Computed values

Compound, Symmetry, System, Method, Binding energy E_b of one inserted He atom [eV], Effective volume of one added helium atom [Å3], net cell magnetic moment change ΔM for one added He atom [μ_B]
AuTa, "P4/mmm, tetragonal", interstitial He atom (He_i), r2SCAN, -3.64, 8.1, 0.00